DFT results

When Hg2InPb in P4/mmm is calculated with r²SCAN, the total magnetic moment per formula unit is 0.00 μB.

We ran AM05+U on DyRbSe$_{2}$ in No. 166 (remark: doubtful: the run may have ended in a false, metastable or unconverged electronic or spin state; other calculations of this phase find no net moment) and found that its net magnetic moment is 4.96 μB per formula unit.

We ran GGA-PBEsol on Cd$_{5}$NiO$_{6}$ in No. 12 (remark: another spin order may be lower) and found that its total magnetic moment is 2.00 μB/formula unit.

We ran r²SCAN+rVV10 on BaBe$_{2}$N$_{2}$ in No. 127 and found that its total magnetic moment per formula unit is 0.00 μB.

We ran B3LYP on ScRh$_{3}$ in No. 221 and found that its net magnetic moment is 0.00 μB per formula unit.

We ran r²SCAN on Aurivillius-phase SrBi$_{2}$Ta$_{2}$O$_{9}$ in No. 36 and found that its net magnetic moment per formula unit is 0.00 μB.

We ran r²SCAN+D4 on Zr2TiO3S3 in P31m and found that its total magnetic moment is 0.00 μB per formula unit.

When LiAgCdSiS$_{4}$ in No. 82 is calculated with r²SCAN+rVV10, the net moment is 0.00 μB/formula unit.

We ran r²SCAN+U on Li2V18O39 in C2/m and found that its total magnetic moment per formula unit is 14.00 μB.

We ran GGA-PBE on KTiSe2 in R-3m and found that its magnetic moment is 0.00 μB/formula unit.

When Mg$_{9}$Se$_{8}$I$_{2}$ in No. 115 is calculated with r²SCAN+rVV10, the magnetic moment per formula unit is 0.00 μB.

We ran r²SCAN+rVV10 on RbInTe$_{2}$ in No. 140 and found that its magnetic moment is 0.00 μB/formula unit.

When half-Heusler GdPdBi is calculated with vdW-DF3-opt2 (remark: in its own antiferromagnetic order), the total spin moment per formula unit is 0.00 μB.

We ran GGA-PBE on NiSeO$_{4}$ in No. 63 and found that its total spin moment is 0.00 μB/formula unit.

When U2O5 in Cmmm is calculated with r²SCAN+rVV10, the net magnetic moment per formula unit is 0.00 μB.

We ran r²SCAN+rVV10 on RbTlNi$_{3}$S$_{4}$ in No. 65 and found that its net moment is 0.00 μB/formula unit.